First-principles data

tetragonal NiPt$_2$Fe [I$\bar{4}$m2] by DFT-PBEsol => conventional cell volume (8 atoms) 105.6 Å³
MgCrO3 [R-3] by DFT-PBEsol => conventional cell volume (hexagonal axes) 291.1 Å³, number of atoms in the cell 30
Au7Zn2 [P-31m] by DFT-PBEsol => conventional cell volume 147.9 Å³, number of formula units Z 1
Pb2ZrHfO6 [P4mm] by SevenNet-l3i5 (machine-learned potential) => conventional cell volume 148.5 Å³, number of formula units Z 1
tetragonal Sn$_2$Co$_2$Sr [I4/mmm] by DFT-PBEsol => conventional cell volume (Z = 2) 203.9 Å³
hexagonal Sc$_5$Si$_3$ [P6$_3$/mcm] by optB88-vdW => conventional cell volume (Z = 2) 312.3 Å³
orthorhombic MoTaHf$_2$Si$_2$ [Pmn2$_1$] by PET-OMAD-S (machine-learned potential) => conventional cell volume (Z = 2) 200.5 Å³
Cs2Sn2S3 [I213] by DFT-r2SCAN => conventional cell volume 1149 Å³, number of formula units Z 4, volume per atom 41.02 Å³
trigonal InBaTeO$_6$ [P312] by DFT-PBEsol => conventional cell volume (Z = 1) 145.3 Å³, volume per atom 16.15 Å³
LaSeS [P21/c] by DFT-r2SCAN => conventional cell volume (Z = 4) 295.6 Å³
SrPbBi [P63/mmc] by DFT-r2SCAN => conventional cell volume (Z = 2) 209.1 Å³, volume per atom 34.85 Å³
AlBF6 [Fm-3m] by DFT-r2SCAN => conventional cell volume (32 atoms) 314.6 Å³, volume per atom 9.830 Å³
CuF [P63mc] by DFT-PBE => conventional cell volume (Z = 2) 48.32 Å³
orthorhombic V$_3$W$_5$ [Cmmm] by DFT-r2SCAN => conventional cell volume (Z = 2) 238.1 Å³, volume per atom 14.88 Å³
trigonal Nb$_2$LiTe$_4$ [P3m1] by DFT-r2SCAN => conventional cell volume (Z = 1) 189.3 Å³
hexagonal CuMg$_4$La [P$\bar{6}$2m] by revTPSS => conventional cell volume 411.8 Å³, number of formula units Z 3
orthorhombic NiPdGe$_2$ [Pmn2$_1$] by DFT-PBE => conventional cell volume (Z = 2) 121.7 Å³, volume per atom 15.21 Å³
monoclinic Ga$_4$InPN$_3$Sb [Cm] by DFT-PBEsol => conventional cell volume 327.2 Å³, number of atoms in the cell 20, volume per atom 16.36 Å³
rhombohedral GaAg$_2$Ba [R$\bar{3}$m] by SevenNet-l3i5 (machine-learned potential) => conventional cell volume (hexagonal axes) 326.4 Å³, number of atoms in the cell 12
In5N2As3 [Imm2] by DFT-r2SCAN => conventional cell volume 448.6 Å³, number of formula units Z 2
orthorhombic Cd$_{11}$TcAs$_{24}$ [C222] by r2SCANh => conventional cell volume (72 atoms) 1801 Å³
SiSe2 [P21/c] by MACE-MPA-0 (machine-learned potential) => conventional cell volume 1035 Å³, number of formula units Z 12, volume per atom 28.76 Å³
CrCoNi [Imm2] by DFT-r2SCAN => conventional cell volume 67.74 Å³, number of formula units Z 2, volume per atom 11.29 Å³
trigonal Ga$_3$InSb$_2$N$_6$ [P3m1] by DFT-PBEsol => conventional cell volume (12 atoms) 165.6 Å³